Computed values

[OFR2] tetragonal ZrRu2Si2 (I4/mmm), same cell size and shape as ZrNi2Si2: calculated VBM–CBM gap = 0.00 eV